Calculated properties

formula, symmetry, system, method, magnetization M [μB per atom], measured
Na8VP4, Fd-3m, -, r2SCAN, 0.1, -
Ba₅Cr₅O₁₄, P3̄m1, -, r2SCAN, 0.0, -
Ag₃GaSiO₅, P4̄, -, r2SCAN, 0.0, -
Ta₂VRh, P4/mmm, -, r2SCAN, 0.1, -
Ba8Hf3Nb4O24, Pm-3m, -, HSE06, 0.0, -
TlBa2F7, P21/c, -, r2SCAN, 0.0, -
full-Heusler Co₂FeAl, -, -, HSE06, 1.3, saturation moment per atom 1.3 μB (Heusler)
Eu₂HFCl₂, P4̄m2, "SL with (m, n) = (1, 1)", HSE06, 2.3, -
Y₆IrAl, Pmc2₁, -, r2SCAN, 0.2, -
Al₄GeS₇, Pmn2₁, -, r2SCAN, 0.0, -
Cs₂LiCuF₆, P3̄m1, -, r2SCAN, 0.2, -
Ti2ZrMoSeS7, Cm, -, r2SCAN, 0.2, -
Sr₂Ni₁₆Al, R3m, -, r2SCAN, 0.4, -
strontium dialuminate, C2/c, -, r2SCAN, 0.0, -
BaTi₄Te₈, R3̄m, -, r2SCAN+rVV10, 0.2, -
Co₆IrPt, P6̄m2, -, r2SCAN, 1.6, -
Sc2MnZrO6, R3, on the lattice of Sc2MnTiO6, PBEsol, 0.5, -
FeSi-type manganese monosilicide, -, -, LDA, 0.3, saturation moment per atom 0.2 μB (magnetization measurement)
Mo3N4, Pnnm, -, r2SCAN, 0.0, -
Ti₂VO₅, Cmcm, -, r2SCAN+U, 0.4, -
BaGe₇N₁₀, Pc, -, r2SCAN, 0.0, -
antiperovskite Sr₃BiN, -, -, r2SCAN, 0.0, -
Sc₂P, P4/nmm, -, r2SCAN, 0.1, -
CePt, Cmcm, -, r2SCAN, 0.5, -